Computed values

Ti2Rh in I4/mmm, -3.6% biaxial strain in the (001) plane by DFT-HSE06 => minimum optical phonon frequency ω<sub>min</sub> at the Γ point (imaginary modes negative) 183.8 cm-1
TaWS<sub>3</sub>Se in P3m1 by rVV10 => minimum optical phonon frequency ω<sub>min</sub> at the Γ point (imaginary modes negative) 19.89 cm-1
MgRuPd<sub>2</sub> in P4/mmm by DFT-r2SCAN => minimum optical phonon frequency ω<sub>min</sub> at the Γ point (imaginary modes negative) 117.8 cm-1
bismuthinite (Bi2S3) in Pnma, +0.75% biaxial strain in the (100) plane by r²SCAN+D3(BJ) => minimum optical phonon frequency ω<sub>min</sub> at the Γ point (imaginary modes negative) 17.74 cm-1
BaScAl in I4/mmm by DFT-HSE06 => minimum optical phonon frequency ω<sub>min</sub> at the Γ point (imaginary modes negative) 73.75 cm-1
Zr<sub>2</sub>Te<sub>3</sub>SeCl<sub>4</sub> in Cm, +1.5% shear deformation between [100] and [010] by DFT-HSE06 => minimum optical phonon frequency ω<sub>min</sub> at the Γ point (imaginary modes negative) 53.60 cm-1
Zr<sub>2</sub>Mn in I4/mmm by MACE-MPA-0 (machine-learned potential) => minimum optical phonon frequency ω<sub>min</sub> at the Γ point (imaginary modes negative) 107.8 cm-1
AuCuGa2O4 in P-6m2, at 8 GPa by DFT-PBEsol => minimum optical phonon frequency ω<sub>min</sub> at the Γ point (imaginary modes negative) 44.33 cm-1